Computed values

* Cd5ZnS3Se3 in R3: r2SCAN lowest optical-branch frequency at the BZ center (negative for an imaginary mode) 39.66 cm-1
* AgAlSiS4 in I-4, calculated at 300 K: r2SCAN lattice thermal conductivity 2.7 W/(m·K), phonon thermal conductivity of the isotopically pure crystal 2.7 W/(m·K), κ_lat (grain size 100 nm) 1.5 W/(m·K), phonon thermal diffusivity 1.7 mm²/s, C_V/V 1.59 MJ/(m³ K), heat-capacity-weighted anharmonic phonon linewidth as a percentage of frequency 2.8
* zinc metatitanate (ZnTiO3) in P-1, (100)-oriented surface, 9.9 Å thick: r2SCAN surface electron affinity 3.2 eV
* GeN2Br2 in C2/m: r2SCAN+rVV10 effective mass of electrons in the layer plane 0.31 m0, DOS effective mass m_d* of the conduction band 0.90 m0, CB effective density of states at room temperature 2.1e+19 cm⁻³, E_CB2 − E_CB1 0.98 eV, hole mass 1.9 m0, in-plane hole mass 1.3 m0
* LaMgBePN4 in P3_1: an estimate of Ce³⁺'s light (r2SCAN+U ΔSCF and a learned potential's force constants) estimated ΔE_Stokes(Ce³⁺) 0.29 eV, estimated PL linewidth of each Ce(III) doublet component at room temperature 234 meV
* CsZn4Bi3 in P4/mmm: TASK (remark: doubtful) average DOS within approximately ±0.2 eV of the Fermi level 0.095 states/eV per atom
* KAlSbH in R3m: PBEsol+D4 static dielectric constant κ 10
* Ba2Pd3CuSn4 in P-4m2: r2SCAN mass per unit volume 7.73 g/cm3